formula & space group & theory & result \\
\hline
face-centered cubic Au & - & rev-vdW-DF2 & volume of the unit cell 70.12 Å³; number of atoms in the cell 4; volume per atom 17.53 Å³ \\
As4 Cr1 Rh3 & Pm & PBEsol & volume of the unit cell (Z = 1) 119.9 Å³ \\
Ta2MoWSi2C6 & Cm & r²SCAN & volume of the unit cell 297.1 Å³; number of atoms in the cell 24 \\
Ag3In2Ga & Cmcm & r²SCAN & volume of the unit cell (Z = 4) 489.1 Å³ \\
HfZrSnSiSe8 & Pmmm & PBEsol & volume of the unit cell 298.8 Å³; number of formula units Z 1 \\
C1 Mg1 N2 & I-42d & r²SCANh & volume of the unit cell (Z = 4) 120.6 Å³ \\
BaHgZn2 & R3m & HISS & volume of the unit cell (hexagonal axes, Z = 3) 327.9 Å³ \\
As5 Ga3 In3 Sb1 & Pmm2 & PBEsol & volume of the unit cell (Z = 1) 315.8 Å³ \\
GeS2 & Pnma & r²SCAN & volume of the unit cell (12 atoms) 289.7 Å³; volume per atom 24.14 Å³ \\
Hg3 Ru2 Y1 & P6/mmm & r²SCAN & volume of the unit cell (6 atoms) 123.9 Å³ \\
Sc2 Te1 Y1 & Cmcm & PBEsol & volume of the unit cell 392.8 Å³; number of atoms in the cell 16; volume per atom 24.55 Å³ \\
ordered CdSe$_{0.4}$Te$_{0.6}$ & I-4m2 & Stillinger-Weber (force field) & volume of the unit cell (20 atoms) 627.3 Å³; volume per atom 31.37 Å³ \\
Mo2 Pt1 Rh1 & Cmmm & LDA & volume of the unit cell (8 atoms) 114.9 Å³; volume per atom 14.36 Å³ \\
Sn2 Sr1 Zn2 & P2$_1$/m & r²SCAN & volume of the unit cell 243.1 Å³; number of formula units Z 2; volume per atom 24.31 Å³ \\
InAl3P2As2 & P3m1 & PBEsol & volume of the unit cell 182.7 Å³; number of atoms in the cell 8 \\
Hg4ZnSe2Te3 & Imm2 & PET-OMAD-S (machine-learned potential) & volume of the unit cell 615.8 Å³; number of formula units Z 2 \\